## Rb2Pd2US4 (C2/m)
HSE06 results
calculated min. direct gap: 0.29 eV